DFT results

1. 4H-carborundum (P63mc, hexagonal), vacancy–Ti defect pair (VC–TiSi): r²SCAN transition level above valence band (+2/+1) 0.48 eV, transition level above valence band (+1/0) 1.00 eV, transition level above valence band (0/-1) 1.55 eV, transition level above valence band (-1/-2) 2.09 eV